Computed values

Mg5TeSe4 [I-4m2] / r2SCAN+rVV10 / vibrational Helmholtz energy A_vib at 50 K: 34 meV atom⁻¹ / vibrational Helmholtz energy A_vib at 100 K: 29 meV atom⁻¹ / vibrational Helmholtz energy A_vib at 200 K: 10 meV atom⁻¹ / vibrational Helmholtz energy A_vib at 298 K: -19 meV atom⁻¹ / vibrational Helmholtz energy A_vib at 600 K: -152 meV atom⁻¹ / vibrational Helmholtz energy A_vib at 1000 K: -388 meV atom⁻¹
rhombohedral Rb2NaVF6 [R-3m] / r2SCAN+U / vibrational Helmholtz energy A_vib at 50 K: 41 meV atom⁻¹ / vibrational Helmholtz energy A_vib at 100 K: 38 meV atom⁻¹ / vibrational Helmholtz energy A_vib at 200 K: 22 meV atom⁻¹ / vibrational Helmholtz energy A_vib at 298 K: -4 meV atom⁻¹ / vibrational Helmholtz energy A_vib at 600 K: -124 meV atom⁻¹ / vibrational Helmholtz energy A_vib at 1000 K: -342 meV atom⁻¹
tetragonal BaYCuCoO5 [P4mm] / r2SCAN+U / vibrational Helmholtz energy A_vib at 50 K: 55 meV atom⁻¹ / vibrational Helmholtz energy A_vib at 100 K: 53 meV atom⁻¹ / vibrational Helmholtz energy A_vib at 200 K: 42 meV atom⁻¹ / vibrational Helmholtz energy A_vib at 298 K: 22 meV atom⁻¹ / vibrational Helmholtz energy A_vib at 600 K: -75 meV atom⁻¹ / vibrational Helmholtz energy A_vib at 1000 K: -262 meV atom⁻¹
Ba2Nb5O9 [P4/mmm] / r2SCAN meta-GGA / vibrational Helmholtz energy A_vib at 50 K: 58 meV atom⁻¹ / vibrational Helmholtz energy A_vib at 100 K: 57 meV atom⁻¹ / vibrational Helmholtz energy A_vib at 200 K: 47 meV atom⁻¹ / vibrational Helmholtz energy A_vib at 298 K: 29 meV atom⁻¹ / vibrational Helmholtz energy A_vib at 600 K: -63 meV atom⁻¹ / vibrational Helmholtz energy A_vib at 1000 K: -243 meV atom⁻¹
Ba2PdF6 [Cmce] / r2SCAN meta-GGA / vibrational Helmholtz energy A_vib at 50 K: 39 meV atom⁻¹ / vibrational Helmholtz energy A_vib at 100 K: 35 meV atom⁻¹ / vibrational Helmholtz energy A_vib at 200 K: 17 meV atom⁻¹ / vibrational Helmholtz energy A_vib at 298 K: -11 meV atom⁻¹ / vibrational Helmholtz energy A_vib at 600 K: -137 meV atom⁻¹ / vibrational Helmholtz energy A_vib at 1000 K: -362 meV atom⁻¹
L21 Rh2MnAl / r2SCAN meta-GGA / vibrational Helmholtz energy A_vib at 50 K: 39 meV atom⁻¹ / vibrational Helmholtz energy A_vib at 100 K: 37 meV atom⁻¹ / vibrational Helmholtz energy A_vib at 200 K: 23 meV atom⁻¹ / vibrational Helmholtz energy A_vib at 298 K: -1 meV atom⁻¹ / vibrational Helmholtz energy A_vib at 600 K: -116 meV atom⁻¹ / vibrational Helmholtz energy A_vib at 1000 K: -328 meV atom⁻¹
orthorhombic Sr4N2Se [Cmcm] / r2SCAN meta-GGA / vibrational Helmholtz energy A_vib at 50 K: 31 meV atom⁻¹ / vibrational Helmholtz energy A_vib at 100 K: 27 meV atom⁻¹ / vibrational Helmholtz energy A_vib at 200 K: 6 meV atom⁻¹ / vibrational Helmholtz energy A_vib at 298 K: -25 meV atom⁻¹ / vibrational Helmholtz energy A_vib at 600 K: -163 meV atom⁻¹ / vibrational Helmholtz energy A_vib at 1000 K: -405 meV atom⁻¹
tetragonal CaCu4P2 [P42/mnm] / r2SCAN meta-GGA / vibrational Helmholtz energy A_vib at 50 K: 35 meV atom⁻¹ / vibrational Helmholtz energy A_vib at 100 K: 32 meV atom⁻¹ / vibrational Helmholtz energy A_vib at 200 K: 15 meV atom⁻¹ / vibrational Helmholtz energy A_vib at 298 K: -12 meV atom⁻¹ / vibrational Helmholtz energy A_vib at 600 K: -138 meV atom⁻¹ / vibrational Helmholtz energy A_vib at 1000 K: -363 meV atom⁻¹
Ge3SiO8 [P3221] / r2SCAN meta-GGA / vibrational Helmholtz energy A_vib at 50 K: 86 meV atom⁻¹ / vibrational Helmholtz energy A_vib at 100 K: 84 meV atom⁻¹ / vibrational Helmholtz energy A_vib at 200 K: 76 meV atom⁻¹ / vibrational Helmholtz energy A_vib at 298 K: 61 meV atom⁻¹ / vibrational Helmholtz energy A_vib at 600 K: -16 meV atom⁻¹ / vibrational Helmholtz energy A_vib at 1000 K: -171 meV atom⁻¹
monoclinic SrNiSi2O6 [C2/c] / r2SCAN+U / vibrational Helmholtz energy A_vib at 50 K: 85 meV atom⁻¹ / vibrational Helmholtz energy A_vib at 100 K: 84 meV atom⁻¹ / vibrational Helmholtz energy A_vib at 200 K: 77 meV atom⁻¹ / vibrational Helmholtz energy A_vib at 298 K: 63 meV atom⁻¹ / vibrational Helmholtz energy A_vib at 600 K: -11 meV atom⁻¹ / vibrational Helmholtz energy A_vib at 1000 K: -161 meV atom⁻¹
Nb2Co2GaBi [I-42d] / r2SCAN meta-GGA / vibrational Helmholtz energy A_vib at 50 K: 35 meV atom⁻¹ / vibrational Helmholtz energy A_vib at 100 K: 33 meV atom⁻¹ / vibrational Helmholtz energy A_vib at 200 K: 17 meV atom⁻¹ / vibrational Helmholtz energy A_vib at 298 K: -9 meV atom⁻¹ / vibrational Helmholtz energy A_vib at 600 K: -131 meV atom⁻¹ / vibrational Helmholtz energy A_vib at 1000 K: -352 meV atom⁻¹
NdAlO3 perovskite [R-3c] / r2SCAN meta-GGA / vibrational Helmholtz energy A_vib at 50 K: 72 meV atom⁻¹ / vibrational Helmholtz energy A_vib at 100 K: 71 meV atom⁻¹ / vibrational Helmholtz energy A_vib at 200 K: 63 meV atom⁻¹ / vibrational Helmholtz energy A_vib at 298 K: 48 meV atom⁻¹ / vibrational Helmholtz energy A_vib at 600 K: -31 meV atom⁻¹ / vibrational Helmholtz energy A_vib at 1000 K: -191 meV atom⁻¹